Computed values

| Crystal | Space group | Functional | Result |
|---|---|---|---|
| TaMo3Ir8Co4 | Cm | MACE-MPA-0 (machine-learned potential) | volume of the conventional unit cell (Z = 2) 443.0 Å³ |
| zinc telluride | P6_3/mmc | PET-MAD-S 1.6 (machine-learned potential) | volume of the conventional unit cell 95.64 Å³; number of atoms in the cell 4 |